Calculated properties

orthorhombic Pt2SO (Fmmm) by PET-OMAD-S (machine-learned potential) → V/N 15 Å³/atom
Sc2Hf3Si3C (P63/mcm) by r2SCAN → V/N 17 Å³/atom